When trigonal HfWSe2Te2 [No. 156] (same cell size and shape as VWSe2Te2) is calculated with r2SCAN+rVV10, the density of states within about 0.2 eV of the Fermi level is 0.336 states/eV per atom.

When triclinic Tl2GaTiBr6 [No. 2] is calculated with r2SCAN+U+rVV10, the hole mass (at 7° from [101]) is 3.8 m_e, the hole mass (at 9° from [10−1]) is 12 m_e and the hole mass (at 2° from the normal to the ac plane) is 29 m_e.

When NiIn2 [Fm-3m] is calculated with r2SCAN meta-GGA, the highest zone-centre vibration of the computed cell is 194.8 cm⁻¹.

When the 99Ru Mössbauer spectrum of orthorhombic Ce3RuSn6 [No. 63] is calculated with r2SCAN meta-GGA, the isomer shift against Ru metal (Ru) is -0.50 mm/s, the quadrupole coupling (Ru) is 0.37 mm/s, the field gradient Vzz (Ru) is 4.73 ×10²¹ V/m² and the field gradient's asymmetry (Ru) is 0.23.

When tetragonal InAl3N4 [No. 121] is calculated with r2SCAN meta-GGA, the density is 4.53 g/cm³, the energy above competing phases is 54 meV/atom and the cohesive energy is 5.24 eV/atom.

We ran TASK on monoclinic K2AgAuS2 [No. 12] and found that its calculated smallest direct gap is 3.775 eV.

When holes in trigonal Rb3Er(PO4)2 [No. 164] is calculated with HSE06 hybrid DFT (remark: The holes are so heavy that they may hop rather than move in bands, which the calculation assumes), the Seebeck coefficient at 600 K (doping 1e+18 per cm³) is 839 μV/K, the Seebeck coefficient at 600 K (doping 1e+19 per cm³) is 640 μV/K, the Seebeck coefficient at 600 K (doping 1e+20 per cm³) is 442 μV/K and the Seebeck coefficient at 600 K (doping 1e+21 per cm³) is 242 μV/K.

When Zr3NiIr2ZnAl2 [Amm2] is calculated with r2SCAN meta-GGA, the states at Fermi level with spin-orbit coupling is 0.55 per eV per atom and the cohesive energy with spin-orbit coupling is 5.57 eV/atom.